Calculated properties

1. Zr3Ru2Ir (P4/mmm): r²SCAN absorption cross section per unit volume of a small sphere in water from 400 to 700 nm 12 μm²/μm³, absorption cross section per unit volume of a small sphere in water from 700 to 1350 nm 5.5 μm²/μm³
2. rhombohedral titanium niobium selenide Ti₃NbSe₈ (R-3m, rhombohedral): r2SCAN+rVV10 absorption cross section per unit volume of a small sphere in water from 400 to 700 nm 16 μm²/μm³, absorption cross section per unit volume of a small sphere in water from 700 to 1350 nm 5.9 μm²/μm³
3. tetragonal Mn₃Fe intermetallic (P4/mmm, tetragonal): r²SCAN absorption cross section per unit volume of a small sphere in water from 400 to 700 nm 12 μm²/μm³, absorption cross section per unit volume of a small sphere in water from 700 to 1350 nm 2.7 μm²/μm³
4. rhombohedral PtAu₂Sn₃ intermetallic (R-3c, rhombohedral): r²SCAN absorption cross section per unit volume of a small sphere in water from 400 to 700 nm 14 μm²/μm³, absorption cross section per unit volume of a small sphere in water from 700 to 1350 nm 3.7 μm²/μm³